trigonal BiNpO₆Pa (P3m1) / HSE06 / E_f: -3.02 eV atom⁻¹
monoclinic RbCmP₄O₁₂ (C2/c) / r²SCAN / Rb-site Vzz: -2.80 ×10²¹ V/m² / η of the EFG at Rb: 0.72 / abs(CQ) for Rb: 9.03 MHz / highest Rb NQR frequency: 4.89 MHz
trigonal CaLi₂O₂ (P3̄m1), neutral vacancy on the O sublattice, O-rich / r²SCAN / energy of formation: 7.27 eV
tetragonal Ag₂BaBiP (P4/nmm) / r²SCAN+rVV10 / absorption cross section per unit volume of a small sphere in water from 400 to 700 nm: 13 μm²/μm³ / absorption cross section per unit volume of a small sphere in water from 700 to 1350 nm: 10 μm²/μm³